First-principles data

Crystal  Space group  Functional  Unit cell volume [Å³]  Number of formula units Z  Volume per atom [Å³]
Hg<sub>3</sub>ZnSeSTe<sub>2</sub>  No. 8  Stillinger-Weber (force field)  454.1  2  28.38